Computed values

Task: estimate the r²SCAN+rVV10 result for Bi6MnTe10 in #166.
Answer: root mean square atomic displacement (Bi, ∥ c, 298 K) 0.134 Å, Bi RMS displacement ⊥ c at 298 K 0.111 Å, root mean square atomic displacement (Mn, ∥ c, 298 K) 0.135 Å, Mn RMS displacement ⊥ c at 298 K 0.117 Å, root mean square atomic displacement (Te, ∥ c, 298 K) 0.117 Å and Te RMS displacement ⊥ c at 298 K 0.104 Å

Q: What does DFT-r2SCAN give for Nb2O10TiU in #70?
A: The U rms displacement from equilibrium along a, ⟨u_a²⟩^(1/2), at 298 K is 0.078 Å, the root-mean-square displacement of uranium atoms along b at 298 K is 0.071 Å, the root mean square atomic displacement (U, ∥ c, 298 K) is 0.103 Å, the Ti rms displacement from equilibrium along a, ⟨u_a²⟩^(1/2), at 298 K is 0.070 Å, the root-mean-square displacement of titanium atoms along b at 298 K is 0.067 Å and the root mean square atomic displacement (Ti, ∥ c, 298 K) is 0.097 Å.

Q: What does DFT-r2SCAN give for BaFeH8Mg2 in #164?
A: The root mean square atomic displacement (H, ∥ c, 298 K) is 0.150 Å and the H RMS displacement ⊥ c at 298 K is 0.162 Å.

Task: estimate the r²SCAN+U result for MoO6Sr4 in #15.
Answer: Sr rms displacement from equilibrium along a, ⟨u_a²⟩^(1/2), at 298 K 0.081 Å, root-mean-square displacement of strontium atoms along b at 298 K 0.084 Å, root mean square atomic displacement (Sr, ∥ c, 298 K) 0.082 Å, Mo rms displacement from equilibrium along a, ⟨u_a²⟩^(1/2), at 298 K 0.060 Å, root-mean-square displacement of molybdenum atoms along b at 298 K 0.065 Å and root mean square atomic displacement (Mo, ∥ c, 298 K) 0.060 Å

Q: What does r²SCAN+rVV10 give for SiTe2 in P21/c?
A: The Si rms displacement from equilibrium along a, ⟨u_a²⟩^(1/2), at 298 K is 0.150 Å, the root-mean-square displacement of silicon atoms along b at 298 K is 0.134 Å, the root mean square atomic displacement (Si, ∥ c, 298 K) is 0.126 Å, the Te rms displacement from equilibrium along a, ⟨u_a²⟩^(1/2), at 298 K is 0.159 Å, the root-mean-square displacement of tellurium atoms along b at 298 K is 0.142 Å and the root mean square atomic displacement (Te, ∥ c, 298 K) is 0.148 Å.

Task: estimate the DFT-r2SCAN result for GeHf2 in #140.
Answer: root mean square atomic displacement (Hf, ∥ c, 298 K) 0.062 Å, Hf RMS displacement ⊥ c at 298 K 0.059 Å, root mean square atomic displacement (Ge, ∥ c, 298 K) 0.059 Å and Ge RMS displacement ⊥ c at 298 K 0.063 Å

Task: estimate the DFT-r2SCAN result for Li3P7 in #19.
Answer: Li rms displacement from equilibrium along a, ⟨u_a²⟩^(1/2), at 298 K 0.173 Å, root-mean-square displacement of lithium atoms along b at 298 K 0.172 Å, root mean square atomic displacement (Li, ∥ c, 298 K) 0.174 Å, P rms displacement from equilibrium along a, ⟨u_a²⟩^(1/2), at 298 K 0.125 Å, root-mean-square displacement of phosphorus atoms along b at 298 K 0.131 Å and root mean square atomic displacement (P, ∥ c, 298 K) 0.134 Å

Q: What does r²SCAN+rVV10 give for K2Te3 in #62?
A: The K rms displacement from equilibrium along a, ⟨u_a²⟩^(1/2), at 298 K is 0.193 Å, the root-mean-square displacement of potassium atoms along b at 298 K is 0.150 Å, the root mean square atomic displacement (K, ∥ c, 298 K) is 0.187 Å, the Te rms displacement from equilibrium along a, ⟨u_a²⟩^(1/2), at 298 K is 0.138 Å, the root-mean-square displacement of tellurium atoms along b at 298 K is 0.150 Å and the root mean square atomic displacement (Te, ∥ c, 298 K) is 0.162 Å.